Au4Ga2ScY in R-3m, #166
functional: r²SCAN
interband ε2 (0.5 eV): 60
interband ε2 (0.75 eV): 61
interband ε2 (1 eV): 45
interband ε2 (1.25 eV): 33
interband ε2 (1.5 eV): 25
interband ε2 (2 eV): 12

GaCr3HfSe8 in R3m
functional: HSE
calculated band gap: 1.05 eV

AuGaZr(110) surface in F-43m, #216, 4.4 Å slab
functional: GGA-PBEsol
work function: 4.06 eV

BO3Sm(010) surface in P-1, #2, O-terminated, with O and SmB beneath, from the bulk band edges
functional: HSE
remark: 4f levels left out
surface electron affinity: 1.42 eV

LaY3Zn3Ga in R3m, R3m order with 50% unlike pairs
functional: r²SCAN
density of states within about 0.4 eV of the Fermi level: 0.762 states/eV per atom

CuGeLa3 in C2/m, #12
functional: r²SCAN
field gradient Vzz (Cu): 6.75 ×10²¹ V/m²
field gradient's asymmetry (Cu): 0.44
quadrupole coupling size (Cu): 35.9 MHz
highest NQR line (Cu): 18.5 MHz
field gradient Vzz (Ge): -2.51 ×10²¹ V/m²
field gradient's asymmetry (Ge): 0.54

Ti2CH in R-3m, #166
functional: GGA-PBEsol
logarithmic mean energy of the phonons that couple: 25.3 meV
London penetration depth without defects: 54 nm
coherence length without defects: 179 nm
spread of the superconducting gap over the Fermi surface: 87 %
product of λ and the phonons' mean square energy: 1005 meV²

O6RuSbZn in P4_2nm, #102
functional: r2SCAN shifted to the HSE06 gap
refractive index at 589 nm (across c): 2.78
refractive index at 589 nm (along c): 3.02

C6H8AgIN2 in P-1, #2, valence-band holes
functional: r2SCAN + SOC
highest power factor over relaxation time (300 K): 9.1 ×10¹⁰ W/(m K² s)
highest power factor over relaxation time (600 K): 11 ×10¹⁰ W/(m K² s)
highest power factor over relaxation time (900 K): 12 ×10¹⁰ W/(m K² s)

Br2S2ScY in Pmm2, #25
functional: r2SCAN+rVV10
energy above hull: 26 meV/atom
cohesive energy: 5.13 eV/atom
density: 3.62 g/cm³

N2O3Ti3 in Cm, #8, C_N center, 2a position, fractional coordinates 0.56, 0, 0.36, equilibrated with the crystal's decomposition phases
functional: r2SCAN with HSE06 band edges
remark: further charges may be stable
formation energy with Fermi level at valence band top (charge +1): 2.81 eV
formation energy with Fermi level at valence band top (charge 0): 4.38 eV
formation energy with Fermi level at valence band top (charge -1): 5.39 eV

AgAs2In3S2 in P-4m2, #115
functional: r2SCAN+rVV10
rms displacement along one axis at 298 K (Ag): 0.194 Å
rms displacement along one axis at 298 K (In): 0.116 Å
rms displacement along one axis at 298 K (As): 0.107 Å
rms displacement along one axis at 298 K (S): 0.127 Å

Ge6Ni6V in P6/mmm, #191
functional: GGA-PBEsol
lowest optical phonon at the zone centre (negative if imaginary): -62.28 cm⁻¹

AsSnSr in P4/nmm, #129
functional: r2SCAN+rVV10
remark: metallic, and in good metals electrons carry most of the heat
bulk over shear modulus: 1.78
longitudinal sound speed: 3.81 km/s
transverse sound speed: 2.16 km/s
mean sound speed: 2.40 km/s
Debye temperature: 231 K
minimum lattice thermal conductivity: 0.47 W/(m K)

orthorhombic F3Y in Pnma, #62, S_F center, Wyck. 4c, x/a = 0.48, y/b = 0.25, z/c = 0.91
functional: r2SCAN with HSE06 band edges
remark: further charges may be stable
unpaired electrons (charge +3): 0.00
unpaired electrons (charge +2): 1
unpaired electrons (charge +1): 0.00
unpaired electrons (charge 0): 1
unpaired electrons (charge -1): 0.00

YPt2In in P21/m
functional: r²SCAN
calculated band gap with spin-orbit coupling: 0.00 eV